Simulation summary

r2SCAN+rVV10 predicts that K2CuSb (Cmcm) has a C44 of 21.9 GPa, a C55 of 8.0 GPa and a C66 of 3.2 GPa.

HSE06 predicts that tetragonal HInO5PRb (P4_32_12, No. 96) has a calculated direct gap Eg^dir of 5.43 eV and a calculated band gap with SOC of 5.42 eV.

PBEsol gives orthorhombic Ag5Co (Cmmm, No. 65) (remark: not the ground state) a minimum optical phonon frequency ω_min at the Γ point (imaginary modes negative) of 102.5 1/cm.

r2SCAN gives orthorhombic Cd2MgS3 (Cmc2_1, No. 36) a C11 of 85.7 GPa, a C12 of 50.6 GPa, a C13 of 43.6 GPa, a C22 of 85.7 GPa, a C23 of 43.9 GPa and a C33 of 92.8 GPa.

r2SCAN shifted to the HSE06 gap+SOC predicts that tetragonal AtCd2Sb (I-42d, No. 122) has a no(589 nm) of 3.40 and a refractive index nc at 589 nm of 3.73.

r2SCAN gives rutile SnO2 (P42/mnm) an average ħω_LO of 72 meV.

r2SCAN+rVV10 gives rhombohedral Bi6SiTe10 (R-3m, No. 166) a bulk modulus K of 31 GPa.

PET-OMat-S (machine-learned potential) predicts that LiLu2RuO6 (P21/c) (-1.6% uniaxial strain along [010]) has an energy difference ΔE with respect to the unstrained lattice of 1.569 meV atom⁻¹ and a uniaxial stress σ (positive in tension) of -2.758 GPa.